Formula & Space group & Method & Result \\
\hline
AlCdMgCa3 & I4/mmm & DFT (LDA) & unit-cell volume 616.1 Å³; number of atoms in the cell 24 \\
Ga7N5P2 & I-4m2 & DFT (PBEsol) & unit-cell volume (28 atoms) 378.6 Å³; volume per atom 13.52 Å³ \\
Sb3Te2 & P-3m1 & r2SCAN+rVV10 & unit-cell volume 960.9 Å³; number of atoms in the cell 30 \\
AlCsTe2 & I-42d & r2SCAN+rVV10 & unit-cell volume (16 atoms) 620.3 Å³ \\
NbRe5N3 & P63mc & DFT (r2SCAN) & unit-cell volume 209.5 Å³; number of atoms in the cell 18 \\
Hf15BiO32 & P1 & DFT (r2SCAN) & unit-cell volume 1123 Å³; number of formula units Z 2 \\
CoTi2 & I4/mcm & hybrid DFT (HSE06) & unit-cell volume (Z = 4) 175.7 Å³ \\
ordered Sn0.25Ge0.125Si0.625 & Pm & SevenNet-l3i5 (machine-learned potential) & unit-cell volume (8 atoms) 193.7 Å³ \\
Mg5SrSe6 & C2/m & hybrid DFT (HSE06) & unit-cell volume 529.3 Å³; number of atoms in the cell 24; volume per atom 22.05 Å³ \\
GaInSSe & P3m1 & PBE+D3(BJ) & unit-cell volume 202.0 Å³; number of atoms in the cell 8; volume per atom 25.24 Å³ \\
Au4Co16Ti3Sc & P-43m & SevenNet-0 (machine-learned potential) & unit-cell volume 313.6 Å³; number of formula units Z 1 \\
BeNa2H4 & Fddd & DFT (PBE) & unit-cell volume (Z = 8) 636.2 Å³; volume per atom 11.36 Å³ \\